Task: estimate the r²SCAN result for TiCuAs (space group Pnma, No. 62).
Answer: unit cell volume 173.0 Å³ and number of atoms in the cell 12

Task: estimate the PBE+D3 result for MgZnNF (space group P-6m2).
Answer: unit cell volume 48.94 Å³ and number of formula units Z 1

Task: estimate the r2SCAN+rVV10 result for BiIn3S4 (space group Cc, No. 9).
Answer: unit cell volume (Z = 4) 813.1 Å³

Task: estimate the r²SCAN result for Al2PAs (space group P-4m2, No. 115).
Answer: unit cell volume 86.52 Å³, number of formula units Z 1 and volume per atom 21.63 Å³

Task: estimate the r²SCAN result for MgPd6Al8 (space group R-3, No. 148).
Answer: unit cell volume (hexagonal axes) 725.8 Å³, number of formula units Z 3 and volume per atom 16.13 Å³

Task: estimate the revPBE result for cubic PbTiO3 (space group Pm-3m).
Answer: unit cell volume 63.97 Å³ and number of atoms in the cell 5

Task: estimate the HSE06 result for Sc4HfTiIr6 (space group C2/m, No. 12).
Answer: unit cell volume 393.4 Å³ and number of atoms in the cell 24

Q: What does r²SCAN give for CoOsAl2 (space group P4/mmm, No. 123)?
A: The unit cell volume is 50.52 Å³, the number of atoms in the cell is 4 and the volume per atom is 12.63 Å³.

Q: What does r²SCAN give for CsAlTe2 (space group C2/c, No. 15)?
A: The unit cell volume is 673.9 Å³ and the number of formula units Z is 4.

Q: What does r2SCAN+rVV10 give for PbO2 (space group Pnma, No. 62)?
A: The unit cell volume is 168.2 Å³ and the number of atoms in the cell is 12.

Q: What does HSE06 give for BaSrSbI (space group R3m, No. 160)?
A: The unit cell volume (hexagonal axes) is 520.5 Å³, the number of formula units Z is 3 and the volume per atom is 43.37 Å³.

Q: What does r²SCAN give for CuInSnS4 (space group Imma, No. 74)?
A: The unit cell volume (28 atoms) is 582.4 Å³.

Q: What does r²SCAN give for ScNbInC (space group P63mc, No. 186)?
A: The unit cell volume (Z = 2) is 134.6 Å³.

Task: estimate the PBEsol result for LaEu3Fe4C4 (space group I4mm, No. 107).
Answer: unit cell volume 382.7 Å³ and number of atoms in the cell 24

Q: What does PBEsol give for YRh2Si2 (space group I4/mmm)?
A: The unit cell volume is 159.7 Å³ and the number of atoms in the cell is 10.

Task: estimate the MACE-MPA-0 (machine-learned potential) result for Al4AsSb3 (space group Pmm2).
Answer: unit cell volume 224.8 Å³, number of atoms in the cell 8 and volume per atom 28.10 Å³

Task: estimate the EAM (force field) result for MgPd2Ag (space group Fm-3m, No. 225).
Answer: unit cell volume (16 atoms) 271.9 Å³

Task: estimate the PBE+D4 result for NaO3Br (space group P213, No. 198).
Answer: unit cell volume (20 atoms) 310.7 Å³

Task: estimate the r2SCAN+rVV10 result for ordered Cs0.5K0.5I (space group P4/nmm, No. 129).
Answer: unit cell volume 402.6 Å³, number of atoms in the cell 8 and volume per atom 50.33 Å³

Task: estimate the HSE06 result for MgScSe2 (space group R-3m, No. 166).
Answer: unit cell volume (hexagonal axes) 243.6 Å³ and number of atoms in the cell 12

Q: What does PBEsol give for Ca3InNSb2 (space group Immm)?
A: The unit cell volume is 339.5 Å³ and the number of formula units Z is 2.

Task: estimate the PET-OMat-S (machine-learned potential) result for Pb4CdSe2Te3 (space group R3m, No. 160).
Answer: unit cell volume (hexagonal axes, 30 atoms) 1241 Å³ and volume per atom 41.35 Å³

Task: estimate the PET-OMAD-S (machine-learned potential) result for Zr7PtSi8 (space group Cm, No. 8).
Answer: unit cell volume 543.9 Å³ and number of formula units Z 2

Q: What does HSE06+D3(BJ) give for GeGaPSe (space group P3m1, No. 156)?
A: The unit cell volume (4 atoms) is 87.93 Å³.

Task: estimate the r2SCAN+U result for Cu3WO6 (space group Ia-3, No. 206).
Answer: unit cell volume (Z = 8) 871.2 Å³

Task: estimate the PET-MAD-S 1.6 (machine-learned potential) result for rock-salt LiBr.
Answer: unit cell volume (Z = 4) 163.6 Å³

Q: What does r²SCAN give for ordered In0.5Ga0.5P (space group P3m1, No. 156)?
A: The unit cell volume is 184.7 Å³, the number of atoms in the cell is 8 and the volume per atom is 23.09 Å³.

Q: What does r²SCAN give for Sc6CuTe2 (space group P-62m, No. 189)?
A: The unit cell volume is 197.5 Å³ and the number of atoms in the cell is 9.

Task: estimate the r2SCAN+rVV10 result for Ru2P3 (space group C2/m, No. 12).
Answer: unit cell volume 288.0 Å³, number of atoms in the cell 20 and volume per atom 14.40 Å³

Q: What does LDA give for TaCuZn2 (space group P4/mmm)?
A: The unit cell volume is 53.68 Å³ and the number of atoms in the cell is 4.

Task: estimate the r²SCAN result for LaRh2Sn (space group R-3m).
Answer: unit cell volume (hexagonal axes, Z = 3) 259.0 Å³ and volume per atom 21.58 Å³

Q: What does HSE06 give for Ga4GeSb2Te (space group I-42m)?
A: The unit cell volume is 446.1 Å³ and the number of formula units Z is 2.